Calculated properties

formula  symmetry  method  result
Ta3Ru3Ge2Si  P-6, No. 174  MACE-MPA-0 (machine-learned potential)  conventional cell volume (Z = 1) 138.9 Å³
BaGd2B18  P4/mmm, No. 123  PBE+U  volume of the conventional unit cell (Z = 1) 215.7 Å³